With PBEsol+DMFT, we obtain for tetragonal Pt4NiHg (#123) an electronic specific-heat coefficient γ of 32.754 mJ/(mol K²).

Calculations on MnFe3Si4 (R3) with PBEsol+DMFT yield an electronic specific-heat coefficient γ of 27.664 mJ/(mol K²).

Calculations on the (1 1 0) cubic TiFeIrGa surface (#216) (4.2-Å-thick slab) with PBEsol+DMFT yield an electronic specific-heat coefficient γ of 27.092 mJ/(mol K²).

Calculations on FeRh2Al8 (Immm) with PBEsol+DMFT (remark: not the ground state) yield an electronic specific-heat coefficient γ of 17.18 mJ/(mol K²).

With PBEsol+DMFT, we obtain for ThCr2Si2-type SrCo2Si2 an electronic specific-heat coefficient γ of 5.480 mJ/(mol K²).

With PBEsol+DMFT, we obtain for ScNiAlN (P4/nmm) an electronic specific-heat coefficient γ of 3.688 mJ/(mol K²).

With PBEsol+DMFT, we obtain for tetragonal SrLaRu2Pb2 (#99) an electronic specific-heat coefficient γ of 13.608 mJ/(mol K²).

Calculations on hexagonal Ti2Se (#194) with PBEsol+DMFT yield an electronic specific-heat coefficient γ of 5.208 mJ/(mol K²).

With PBEsol+DMFT, we obtain for tetragonal CoNi5Cu4 (#123) (-2.4% strain applied along the [100] axis) an electronic specific-heat coefficient γ of 81.18 mJ/(mol K²).

With PBEsol+DMFT, we obtain for cubic Pd7Al (#225) (keeping the Ag7Al lattice) an electronic specific-heat coefficient γ of 28.544 mJ/(mol K²).

Calculations on trigonal Nb3Co8Pt (#156) (at p = 12 GPa) with PBEsol+DMFT yield an electronic specific-heat coefficient γ of 68.36 mJ/(mol K²).

With PBEsol+DMFT, we obtain for tetragonal HfTiAg3 (#99) an electronic specific-heat coefficient γ of 12.025 mJ/(mol K²).

Calculations on orthorhombic Hf4Zr2FeAs2 (#38) with PBEsol+DMFT yield an electronic specific-heat coefficient γ of 22.527 mJ/(mol K²).

Calculations on tetragonal TaRh (#123) with PBEsol+DMFT yield an electronic specific-heat coefficient γ of 3.592 mJ/(mol K²).

Calculations on monoclinic IrCo4Pt (#5) with PBEsol+DMFT yield an electronic specific-heat coefficient γ of 65.40 mJ/(mol K²).

Calculations on tetragonal Co4Au5 (#139) with PBEsol+DMFT yield an electronic specific-heat coefficient γ of 166.41 mJ/(mol K²).

Calculations on cubic Cu2CdO4 (#227) with PBEsol+DMFT (remark: doubtful: the run may have ended in a false, metastable or unconverged electronic or spin state) yield an electronic specific-heat coefficient γ of 47.481 mJ/(mol K²).

Calculations on the (1 0 0) tetragonal CaCo2As2 surface (#129) (8.1-Å-thick slab) with PBEsol+DMFT yield an electronic specific-heat coefficient γ of 14.595 mJ/(mol K²).

Calculations on tetragonal Pt12Ni2Ru (#87) with PBEsol+DMFT yield an electronic specific-heat coefficient γ of 73.92 mJ/(mol K²).

With PBEsol+DMFT, we obtain for Pd5Ni4 (Immm) an electronic specific-heat coefficient γ of 141.57 mJ/(mol K²).

Calculations on orthorhombic Co2Sn3Pb (#42) (at p = 8 GPa) with PBEsol+DMFT yield an electronic specific-heat coefficient γ of 9.150 mJ/(mol K²).

Calculations on V2CrCo (P4/mmm) with PBEsol+DMFT yield an electronic specific-heat coefficient γ of 15.456 mJ/(mol K²).

Calculations on Co2Sn3Ge (Pn-3m) with PBEsol+DMFT yield an electronic specific-heat coefficient γ of 5.346 mJ/(mol K²).

With PBEsol+DMFT, we obtain for orthorhombic W2NiAg (#25) (at p = 4 GPa) an electronic specific-heat coefficient γ of 7.548 mJ/(mol K²).